Simulation summary

Within r²SCAN, monoclinic KBiP₄O₁₂ (P2₁/c, No. 14) is found to have a formation energy relative to the convex hull of 0.0 meV per atom, an atomisation energy per atom of 5.08 eV per atom, a mass density of 3.80 g/cm3 and a ΔH<sub>f</sub> (incl. SOC) of -2.221 eV per atom.
rhombohedral Sc<sub>2</sub>GeBr<sub>2</sub> (R-3m) was studied in r²SCAN+rVV10, where its formation energy relative to the convex hull equals 0.0 meV per atom, its atomisation energy per atom equals 4.62 eV per atom and its mass density equals 4.36 g/cm3.
orthorhombic sodium manganese hydride (Na₃MnH₇) (Fmm2, No. 42) was studied in r²SCAN, where its formation energy relative to the convex hull equals 22 meV per atom, its atomisation energy per atom equals 2.25 eV per atom and its mass density equals 2.06 g/cm3.
PbRuTeO6 (P312) was studied in r²SCAN, where its formation energy relative to the convex hull equals 5 meV per atom, its atomisation energy per atom equals 4.35 eV per atom, its mass density equals 6.88 g/cm3 and its ΔH<sub>f</sub> (incl. SOC) equals -1.141 eV per atom.
orthorhombic Ca<sub>2</sub>MnO<sub>4</sub> (Pbam) was studied in r²SCAN+U, where its formation energy relative to the convex hull equals 46 meV per atom and its mass density equals 4.02 g/cm3. Experimentally, Ca2MnO4 (K2NiF4 type, I4/mmm) has a density of 4.067 g/cm³ (powder, 298 K, from measured lattice constants, X-ray density).
monoclinic Tl<sub>2</sub>ThSe<sub>3</sub> (C2/m) was studied in r²SCAN+rVV10, where its formation energy relative to the convex hull equals 0.0 meV per atom, its atomisation energy per atom equals 4.46 eV per atom, its mass density equals 7.72 g/cm3 and its ΔH<sub>f</sub> (incl. SOC) equals -1.216 eV per atom.
trigonal Sr<sub>3</sub>MgOs<sub>2</sub>O<sub>9</sub> (P-3m1) was studied in r²SCAN, where its formation energy relative to the convex hull equals 0.0 meV per atom, its atomisation energy per atom equals 5.62 eV per atom, its mass density equals 7.30 g/cm3 and its ΔH<sub>f</sub> (incl. SOC) equals -2.357 eV per atom.
Within r²SCAN, tetragonal Sr<sub>2</sub>CaZn (P4/mmm) is found to have a formation energy relative to the convex hull of 39 meV per atom and a mass density of 2.99 g/cm3.
Tl2PmTbS4 (P2/m) was studied in r²SCAN+rVV10 (remark: 4f levels left out), where its formation energy relative to the convex hull equals 2 meV per atom, its mass density equals 6.57 g/cm3 and its ΔH<sub>f</sub> (incl. SOC) equals -1.677 eV per atom.
monoclinic Cs<sub>4</sub>NpBr<sub>7</sub> (C2/m) was studied in r²SCAN+U, where its formation energy relative to the convex hull equals 51 meV per atom and its mass density equals 4.02 g/cm3.
Within r²SCAN+rVV10, hexagonal CsCeTe<sub>2</sub> (P6<sub>3</sub>/mmc) (remark: Two compounds that might be among its lowest competing phases, Cs3Ce11Te18 (structure by analogy, space group C2/m, with 32 atoms in its primitive cell) and CsCe3Te5 (structure by analogy, space group Pnma, with 36 atoms in its primitive cell), went uncalculated, so the energy above the hull may be too low) is found to have a formation energy relative to the convex hull of 0.0 meV per atom.
cubic InV<sub>4</sub>Se<sub>8</sub> (F-43m) was studied in r²SCAN, where its formation energy relative to the convex hull equals 0.0 meV per atom, its atomisation energy per atom equals 4.10 eV per atom and its mass density equals 5.44 g/cm3.
orthorhombic RbTaV<sub>2</sub>O<sub>8</sub> (Pnma) was studied in r²SCAN, where its formation energy relative to the convex hull equals 0.0 meV per atom, its atomisation energy per atom equals 6.13 eV per atom, its mass density equals 4.35 g/cm3 and its ΔH<sub>f</sub> (incl. SOC) equals -2.730 eV per atom.
monoclinic GaCrF<sub>5</sub> (C2/c) was studied in r²SCAN+U, where its formation energy relative to the convex hull equals 60 meV per atom and its mass density equals 4.02 g/cm3.
C15H18BrNO3 (P21) was studied in r²SCAN+rVV10, where its formation energy relative to the convex hull equals 267 meV per atom, its atomisation energy per atom equals 4.69 eV per atom and its mass density equals 1.61 g/cm3.
Within r²SCAN, monoclinic RbSb<sub>2</sub>O<sub>4</sub>(PO<sub>4</sub>) (C2/c) is found to have a formation energy relative to the convex hull of 0.0 meV per atom, an atomisation energy per atom of 4.59 eV per atom, a mass density of 4.83 g/cm3 and a ΔH<sub>f</sub> (incl. SOC) of -1.924 eV per atom.